DFT results

Q: What does r2SCAN+rVV10 give for Ca₃CdZnAs₂S₂ (space group No. 11)?
A: The conventional cell volume is 406.4 Å³ and the number of formula units Z is 2.

Q: What does r²SCAN give for PdAuBi (space group No. 107)?
A: The conventional cell volume (Z = 2) is 120.5 Å³.